Calculated properties

| compound | symmetry | case | method | result |
|---|---|---|---|---|
| tetragonal InAu3Ca2Ge4 | P-4m2 | - | DFT (r2SCAN) | E_hull 96 meV/atom; cohesive energy per atom 3.67 eV per atom; Fermi-level density of states 0.23 per eV per atom; bare Sommerfeld coefficient 5.5 mJ/(mol K²); mass density 8.47 g/cm^3; SOC-corrected formation energy -0.447 eV per atom |
| monoclinic NiTe2Se2 | C2/m | - | r²SCAN+rVV10 | E_hull 107 meV/atom; cohesive energy per atom 3.17 eV per atom; Fermi-level density of states 0.42 per eV per atom; bare Sommerfeld coefficient 5.00 mJ/(mol K²); mass density 6.19 g/cm^3; SOC-corrected formation energy -0.099 eV per atom |
| hexagonal Ni2CaH6 | P6/mmm | - | DFT (r2SCAN) | E_hull 0.0 meV/atom; cohesive energy per atom 3.15 eV per atom; Fermi-level density of states 0.20 per eV per atom; bare Sommerfeld coefficient 4.14 mJ/(mol K²); mass density 3.81 g/cm^3 |
| trigonal ordered CoAl0.5In0.5 | P-3m1 | on the lattice of Rh2AlIn | PBEsol+DMFT | Sommerfeld coefficient γ 8.648 mJ/(mol K²) |